{"formula": "MgZn2Se3", "sg": "Cc, monoclinic", "xc": "AMSET without the carriers' screening of phonons (r²SCAN's bands fitted to HSE06's, with spin-orbit coupling)", "fraction of electron scattering due to polar phonons in the pure crystal at 600 K [%]": 97, "best-to-worst-axis S²σ ratio at 600 K from AMSET, at the electron concentration that maximizes the best-axis S²σ": 1.0, "(S²σ)_max along the best-performing axis (n-type, T = 600 K, AMSET) [μW/(cm K²)]": 3.9, "electron conductivity σn at 600 K (10¹⁹ electrons/cm³, AMSET) [S/cm]": 125, "μn from AMSET at 600 K and 10¹⁹ electrons/cm³ [cm²/(V s)]": 78}
{"formula": "Cd5S2Se3", "sg": "I-4m2", "xc": "HISS", "calculated bandgap energy [eV]": 2.08}
{"formula": "Tl3U3SnS8", "sg": "R-3m", "xc": "DFT-HSE06", "calculated bandgap energy [eV]": 0.70}
{"formula": "Ge3As2Te6", "sg": "R-3m, rhombohedral", "xc": "r²SCAN+rVV10", "energy spacing of the two uppermost valence bands [eV]": 0.28}
{"formula": "BaSr7", "sg": "Fm-3m, cubic", "xc": "DFT-r2SCAN", "partial DOS of Ba 5d states at EF per eV and Ba atom": 0.57, "partial DOS of Sr 4d states at EF per eV and Sr atom": 0.71}
{"formula": "Sr3ZnRhO6", "sg": "R-3c, rhombohedral", "xc": "DFT-HSE06", "average electron effective mass [m_0]": 4.50}
{"formula": "La2FeRu3", "sg": "R-3m, rhombohedral", "xc": "DFT-r2SCAN", "volume-normalized absorption cross section of a small nanosphere in water (400–700 nm) [μm²/μm³]": 13, "volume-normalized absorption cross section of a small nanosphere in water (700–1350 nm) [μm²/μm³]": 3.3}
{"formula": "YbBi2O4", "sg": "P21/m", "xc": "r²SCAN+rVV10", "calculated fundamental gap including spin–orbit effects [eV]": 0.00}